Compound	Symmetry	Theory	Result
hexagonal LaYH2Cl4	P-6m2, No. 187	r2SCAN+rVV10	average Bader volume per La atom 18.8 Å^3; average Bader volume per Y atom 14.0 Å^3; average Bader volume per H atom 7.7 Å^3; average Bader volume per Cl atom 30.0 Å^3
orthorhombic iron(III) tantalate	Pna21, No. 33	r2SCAN+U	average Bader volume per Fe atom 7.7 Å^3; average Bader volume per Ta atom 9.0 Å^3; average Bader volume per O atom 12.2 Å^3
LiScIn4S8	R3m	r²SCAN	average Bader volume per Li atom 3.7 Å^3; average Bader volume per Sc atom 10.2 Å^3; average Bader volume per In atom 16.2 Å^3; average Bader volume per S atom 29.3 Å^3
tetragonal calcium copper arsenide (CaCu6As4)	I4/mmm, No. 139	r²SCAN	average Bader volume per Ca atom 13.6 Å^3; average Bader volume per Cu atom 13.5 Å^3; average Bader volume per As atom 21.0 Å^3
orthorhombic magnesium cobalt nickel arsenide (Mg2CoNiAs2)	Ibam, No. 72	r²SCAN	average Bader volume per Mg atom 6.0 Å^3; average Bader volume per Co atom 13.2 Å^3; average Bader volume per Ni atom 13.7 Å^3; average Bader volume per As atom 26.9 Å^3
tetragonal intermetallic La2Ir4CuSn3	P-4m2, No. 115	r²SCAN	average Bader volume per La atom 21.6 Å^3; average Bader volume per Ir atom 24.3 Å^3; average Bader volume per Cu atom 14.2 Å^3; average Bader volume per Sn atom 18.4 Å^3
alpha-metaboric acid (H3B3O6)	-	r2SCAN+rVV10	average Bader volume per H atom 1.6 Å^3; average Bader volume per B atom 1.5 Å^3; average Bader volume per O atom 17.1 Å^3
monoclinic intermetallic Y2Pt2Al	C2/c, No. 15	r²SCAN	average Bader volume per Y atom 15.7 Å^3; average Bader volume per Pt atom 29.5 Å^3; average Bader volume per Al atom 13.4 Å^3
rhombohedral intermetallic YNi4ZnAl2	R-3m, No. 166	r²SCAN	average Bader volume per Y atom 15.5 Å^3; average Bader volume per Ni atom 17.9 Å^3; average Bader volume per Zn atom 11.0 Å^3; average Bader volume per Al atom 7.7 Å^3
triclinic Na4NpO4(OH)3·2H2O	P-1, No. 2	r²SCAN	average Bader volume per Na atom 8.6 Å^3; average Bader volume per Np atom 13.7 Å^3; average Bader volume per O atom 18.4 Å^3; average Bader volume per H atom 2.0 Å^3
tetragonal intermetallic Sc3Ga2	P4/mbm, No. 127	r²SCAN	average Bader volume per Sc atom 14.5 Å^3; average Bader volume per Ga atom 29.7 Å^3
orthorhombic sodium barium oxide (NaBa3O2)	Cmcm, No. 63	r2SCAN+rVV10	average Bader volume per Na atom 83.9 Å^3; average Bader volume per Ba atom 43.1 Å^3; average Bader volume per O atom 20.3 Å^3
trigonal intermetallic HfFe8Al3	P3m1, No. 156	r²SCAN	average Bader volume per Hf atom 13.5 Å^3; average Bader volume per Fe atom 14.1 Å^3; average Bader volume per Al atom 10.6 Å^3
monoclinic intermetallic Sr2Mg3Rh2	C2/m, No. 12	r²SCAN	average Bader volume per Sr atom 21.7 Å^3; average Bader volume per Mg atom 12.0 Å^3; average Bader volume per Rh atom 44.5 Å^3
tetragonal intermetallic Zr2TaAl2	P4/mbm, No. 127	r²SCAN	average Bader volume per Zr atom 16.3 Å^3; average Bader volume per Ta atom 24.8 Å^3; average Bader volume per Al atom 19.7 Å^3
monoclinic intermetallic BaNi2	P21/m, No. 11	r2SCAN+rVV10	average Bader volume per Ba atom 47.0 Å^3; average Bader volume per Ni atom 17.9 Å^3
tetragonal intermetallic Zn7Ga	I4/mmm, No. 139	r²SCAN	average Bader volume per Zn atom 14.4 Å^3; average Bader volume per Ga atom 16.6 Å^3
monoclinic NaSr2SbBr8	P2/m, No. 10	r2SCAN+rVV10	average Bader volume per Na atom 10.0 Å^3; average Bader volume per Sr atom 19.6 Å^3; average Bader volume per Sb atom 20.6 Å^3; average Bader volume per Br atom 42.2 Å^3
monoclinic CrP5O15	Pc, No. 7	r2SCAN+U+rVV10	average Bader volume per Cr atom 7.6 Å^3; average Bader volume per P atom 2.9 Å^3; average Bader volume per O atom 16.2 Å^3
trigonal KRhIO6	P312, No. 149	r²SCAN	average Bader volume per K atom 20.7 Å^3; average Bader volume per Rh atom 11.2 Å^3; average Bader volume per I atom 9.0 Å^3; average Bader volume per O atom 15.4 Å^3
Cu3Zn4Al	C2/m	r²SCAN	average Bader volume per Cu atom 14.3 Å^3; average Bader volume per Zn atom 13.0 Å^3; average Bader volume per Al atom 8.4 Å^3
tetragonal intermetallic Hf3Pt12Zn	P4/mmm, No. 123	r²SCAN	average Bader volume per Hf atom 11.3 Å^3; average Bader volume per Pt atom 17.3 Å^3; average Bader volume per Zn atom 10.2 Å^3
orthorhombic intermetallic Ti6Co2Rh	Immm, No. 71	r²SCAN	average Bader volume per Ti atom 12.2 Å^3; average Bader volume per Co atom 18.0 Å^3; average Bader volume per Rh atom 26.4 Å^3
cubic strontium americium oxide (Sr6AmO8)	Fm-3m, No. 225	r²SCAN	average Bader volume per Sr atom 17.6 Å^3; average Bader volume per Am atom 15.7 Å^3; average Bader volume per O atom 18.2 Å^3